AlB2 in P6/mmm, hexagonal, at 300 K / r2SCAN meta-GGA (remark: metallic, and in good metals electrons carry most of the heat; the lattice part leaves out scattering by electrons, so may be too high) / electronic thermal conductivity LσT at room temperature (Wiedemann–Franz): 180 W/(m K) / phonon thermal conductivity along the a axis: 38 W/(m K) / lattice contribution to the b-axis thermal conductivity: 38 W/(m K) / κ_lat (c axis): 23 W/(m K)
Ra2NbMoO6 in Fm-3m / r2SCAN+U / hull distance: 0.0 meV/atom / crystal density: 8.49 g/cc / energy of formation including the spin-orbit interaction: -2.945 eV atom⁻¹
CuKNd2S4 in Cmcm, orthorhombic / r2SCAN meta-GGA / rms displacement u_rms of Cu along [100] at T = 298 K: 0.132 Å / rms vibrational amplitude of Cu in the b direction at 298 K: 0.120 Å / u_rms,∥c(Cu, 298 K): 0.103 Å / rms displacement u_rms of S along [100] at T = 298 K: 0.088 Å / rms vibrational amplitude of S in the b direction at 298 K: 0.098 Å / u_rms,∥c(S, 298 K): 0.106 Å
CSb2Ti4 in Pbam, orthorhombic / r2SCAN meta-GGA / DOS at EF with SOC: 0.68 per eV per atom
PPdRu in F-43m, cubic, (110)-oriented surface, 7.8 Å film / optB88-vdW / electron work function: 4.86 eV
Cu4NiSc in F-43m, cubic / r2SCAN meta-GGA / per-atom electron population of the occupied Sc(3d) states: 2.0 / band center ε_3d − EF of occupied Sc states: -2.35 eV / per-atom electron population of the occupied Ni(3d) states: 9.0 / band center ε_3d − EF of occupied Ni states: -1.13 eV / per-atom electron population of the occupied Cu(3d) states: 9.7 / band center ε_3d − EF of occupied Cu states: -3.35 eV
Ca2PtGe3 in Fmmm / r2SCAN meta-GGA / DOS at EF with SOC: 0.34 per eV per atom
RhGa on ZnO(0001) / r2SCAN meta-GGA / interface energy per unit area: 1.50 J/m^2
CNTi6 in P-31c, trigonal / r2SCAN meta-GGA / imaginary part of the interband dielectric function at 3 eV: 12 / imaginary part of the interband dielectric function at 5 eV: 7.9
CrNa3O8P2 in C2/m, monoclinic / r2SCAN+U / hull distance: 0.0 meV/atom / crystal density: 3.32 g/cc
P2RhS3Y6 in C2/m, monoclinic / r2SCAN meta-GGA / CIELAB lightness L*: 62 / a*: -3 / CIELAB b*: 1 / CIE 1976 a,b chroma: 3
SnCd5Se5Te in P3m1, on the lattice of SnGe5Se5Te / r2SCAN meta-GGA / DOS within ~0.4 eV of EF: 0.126 states/eV per atom
Ta3B2 in P4/mbm, Ca substituting for Ta (12-fold site), 1 in 18 / r2SCAN+SOC / DOS within ~0.4 eV of EF: 0.331 states/eV per atom
C3MoSi2 in I-4m2, tetragonal / MS1 / heat of formation: 0.31 eV atom⁻¹
Ba2LuSbO6 in Fm-3m, (100) surface, ending in LuSbO4 over O, from the bulk band edges / HSE06 hybrid DFT / valence band maximum below the vacuum level: 6.47 eV
Sr2TeSe5 in P21212 / r2SCAN+rVV10 shifted to the HSE06 gap / long-wavelength refractive index: 3.74 / clamped-ion dielectric permittivity ε(∞): 14.0 / refractive index n (λ = 589 nm): 4.07 / long-wavelength Δn: 0.620 / birefringence value (Δn) at λ = 589 nm: 1.104 / direct optical absorption onset E_onset at 1 μm⁻¹: 0.78 eV